* YSeI (space group Pmmn), -1% (001) biaxial strain: HSE06+D3 maximum first-shell bond length around iodine 3.021 Å, strain perpendicular to the (001) plane 1.355 %